compound; space group; system; theory; remark; result; observed
KNbO₂; P6₃/mmc; -; r2SCAN meta-GGA; -; "splitting between the top two valence bands at the VBM 0.28 eV; smallest splitting between the lowest and next conduction bands near the conduction band minimum 0.00 eV; minimum energy spacing between the highest and second-highest valence bands near the band edge 0.06 eV; absolute CBM offset between spin channels 0.00 eV; splitting between the spin-up and spin-down valence band maxima 0.00 eV"; -
HgSnF6; R-3; -; r2SCAN meta-GGA; with a line 81% as strong at 247 cm⁻¹; position of the strongest Raman peak between 120 and 400 cm⁻¹ 189 cm-1; -
anti-CdCl2-type Cs2O; R-3m; at 1.5 GPa; PET-OMAD-S (machine-learned potential); -; "G_VRH 13.45 GPa; isotropic Young's modulus in the Voigt–Reuss–Hill (VRH) scheme 32.43 GPa; C11 32.23 GPa; C12 8.62 GPa; C13 10.76 GPa; C33 42.42 GPa"; -
SrTeI; P2₁/c; -; r²SCAN+rVV10; -; "D_calc 5.30 g/cm³; E_hull (compound itself excluded from the hull) 16 meV/atom; cohesive energy per atom 3.60 eV/atom"; -
BaNiGe; Pnma; -; r2SCAN meta-GGA; -; formation energy -0.55 eV/atom; -
ordered In₀.₂₅Al₀.₇₅P; R3m; -; GGA-PBEsol; -; "D_calc 3.068 g/cm³; mean nearest-neighbour (NN) spacing 2.383 angstrom; length of lattice vector a 3.938 angstrom; unit cell dimension c 38.63 angstrom; average nearest-neighbor distance at the 4-coordinate P site 2.414 angstrom"; -
MnIr₃C; Pm3̄m; -; r2SCAN meta-GGA; -; "D_calc 15.95 g/cm³; cohesive energy per atom 6.29 eV/atom; DOS at the Fermi level 0.468 per eV per atom"; -
HfScN2; P4/nmm; 2 + 2 superlattice; GGA-PBEsol; -; electronic density of states near the Fermi level (within about 0.4 eV) 0.217 states/eV per atom; -
indium monoiodide; P6₃/mmc; in the LaI lattice; WC; -; "electronic density of states near the Fermi level (within about 0.2 eV) 0.174 states/eV per atom; Fermi velocity averaged over the Fermi surface 6.096 10⁵ m/s"; -
ordered Sn₀.₅Si₀.₅O₂; P2₁; biaxially strained by +1% in the (010) plane; GGA-PBE; -; conduction-band effective mass 0.54 mₑ; -
high quartz (silicon(IV) oxide); -; biaxially strained by +3% in the (0001) plane; BKS (force field); -; "total energy per atom referenced to zero strain 11.84 meV/atom; avg. in-plane stress (+ = tension) 4.574 GPa"; -
MgAs₂Br₂; P3̄m1; -; r²SCAN+rVV10; -; net magnetization 0.00 Bohr magnetons per atom; -
LaOsIr2Al2; Cmmm; -; r2SCAN meta-GGA; the magnetic order is undecided; "maximum magnetic moment on an individual atom 0.32 Bohr magnetons; saturation magnetisation μ_0M_s 0.00 T; magnitude of the spin polarization at the Fermi level 0.0 %; energy change from FM to the most stable non-FM ordering -3 meV per magnetic atom"; -
Pt₃Ga; I4/mcm; -; GGA-PBEsol; -; "length of lattice vector a 5.473 angstrom; unit cell dimension c 7.876 angstrom; D_calc 18.45 g/cm³; mean nearest-neighbour (NN) spacing 2.607 angstrom"; a = 5.492, c = 7.81 Å (γ1', SiU3 type)
HfSi₂C₃; P6₃mc; -; GGA-PBE; doubtful; conduction-band effective mass 0.77 mₑ; -
aluminium antimonate; Pnc2; -; a calculation of effective masses (r²SCAN on HSE06's structure, without spin-orbit coupling); -; "m_h* along the lightest direction 1.51 mₑ; m_h* along the heaviest direction 7.36 mₑ; splitting between the top two valence bands at the VBM 0.39 eV; smallest splitting between the lowest and next conduction bands near the conduction band minimum 3.23 eV; minimum energy spacing between the highest and second-highest valence bands near the band edge 0.10 eV"; -